Within DFT-HSE06, Cu2CdGeTe3S (Cm) is found to have a computed minimum direct band gap of 0.82 eV, a computed E_g (with SOC) of 0.63 eV and a computed minimum direct band gap with spin-orbit coupling of 0.71 eV. tetragonal TbPd2Si2 (I4/mmm) was studied in DFT-r2SCAN, where its optical absorption per unit volume of a small spherical particle in water between 400 and 700 nm equals 27 μm²/μm³ and its optical absorption per unit volume of a small spherical particle in water between 700 and 1350 nm equals 5.9 μm²/μm³. Within r2SCAN+rVV10, rhombohedral RbTaCl6 (R-3m) is found to have an unsigned quadrupole coupling constant (QCC) of Ta of 52.8 MHz, a highest Ta NQR frequency of 11.3 MHz, a chlorine electric field gradient (V_zz) of 8.46 ×10²¹ V/m², a η_Q(Cl) of 0.25, an unsigned quadrupole coupling constant (QCC) of Cl of 16.7 MHz and a highest Cl NQR frequency of 8.44 MHz. Within DFT (LDA), the (11-20) surface of WRuNiSi3 (R3m) (3.9 Å film) is found to have a vacuum work function of 5.02 eV. orthorhombic La3Os (010) (Pnma) (top layer La, then LaOs) was studied in DFT-r2SCAN, where its surface energy equals 0.67 J m⁻². Within r2SCAN+rVV10, P6_422 TaSi2 (10-10) with an I4_1md NbAs (001) overlayer, lattice match 2 is found to have a shortest nearest-neighbor distance across the interface of 2.49 Å. tetragonal MgPd9Zn2 (P4/mmm) was studied in DFT-r2SCAN, where its worst-axis ρ_0λ equals 9.66 ×10⁻¹⁶ Ω m². Within r2SCAN+rVV10, RbAuBr3 (C2/m) is found to have an rms displacement of Rb along the a axis at 298 K of 0.198 Å, an rms displacement of Rb along the b axis at 298 K of 0.217 Å, a square root of the c-axis mean-square displacement (MSD) of Rb at 298 K of 0.232 Å, an rms displacement of Au along the a axis at 298 K of 0.145 Å, an rms displacement of Au along the b axis at 298 K of 0.146 Å and a square root of the c-axis mean-square displacement (MSD) of Au at 298 K of 0.149 Å. Within PBEsol+DMFT, rhombohedral ordered Mg2Zn1.5Cd1.5Co (R-3m) (superlattice period 2 + 2) is found to have a largest long-lived d-shell local moment in the paramagnetic state of 0.540 μ_B, a largest equal-time local magnetic moment of any d shell of 1.405 μ_B and a quasiparticle mass enhancement of 1.498. Within DFT-r2SCAN, tetragonal Ti4RuCo4Ni (P4/mmm) (-0.75% (001) biaxial strain) is found to have a length of lattice vector a of 2.992 Å, a c of 13.98 Å, a ρ of 7.787 g/cc, an average nearest-neighbor distance ⟨d_NN⟩ of 2.508 Å, a shortest Ru–neighbor distance in the first coordination shell of 2.626 Å and a largest Ru–ligand distance in the first coordination shell of 2.992 Å. Within DFT-r2SCAN, BaSr2Y (P4/mmm) is found to have a lowest Γ-point phonon frequency excluding acoustic modes (imaginary reported as negative) of 47.85 cm^-1. CrB6H16 (P-1) was studied in r2SCAN+rVV10, where its elastic constant C44 equals 2.0 GPa, its elastic constant C55 equals 9.4 GPa, its elastic constant C66 equals 4.9 GPa, its elastic constant C14 equals 0.7 GPa, its elastic constant C15 equals -1.0 GPa and its elastic constant C16 equals 1.8 GPa. Within DFT-r2SCAN, trigonal TiNi (P31m) is found to have an elastic constant C11 of 218 GPa, an elastic constant C12 of 141 GPa, an elastic constant C13 of 138 GPa, an elastic constant C33 of 197 GPa, an elastic constant C44 of 49.7 GPa and an elastic constant C15 of -10.7 GPa. Within DFT-r2SCAN, rhombohedral AgCu3S3 (R-3) is found to have an ε_2^inter(0.5 eV) of 41, an ε_2^inter(0.75 eV) of 16, an ε_2^inter(1 eV) of 10, an ε_2^inter(1.25 eV) of 4.4, an ε_2^inter(1.5 eV) of 2.2 and an ε_2^inter(2 eV) of 0.54. zinc-blende BeSe (F-43m) was studied in DFT-r2SCAN, where its energy above the convex hull equals 0.0 meV/atom, its crystal binding energy relative to isolated atoms equals 4.10 eV per atom and its ρ equals 4.25 g/cc. Measurements on it find a cohesive energy of 725 kJ/mol (heats of formation) and a density of 4.32 g/cm³. Within r2SCAN with HSE06 band edges, a vacancy on the Zn sublattice in tetragonal ordered Mg0.5Hg0.25Zn0.25S (I-42m) (remark: further charges may be stable) is found to have a ZPL position for electron capture by a center of charge -1 of 1.33 eV, a relaxation energy for electron capture in charge state -1 of 0.56 eV, a mean energy of the phonons coupled to electron capture by a center of charge -1 of 26 meV, a HR factor S, lower limit (e⁻ capture, charge state -1) of 21.7, a classical electron capture barrier for charge state -1 of 0.27 eV and an E_em (radiative e⁻ capture, initial charge -1) of 0.78 eV.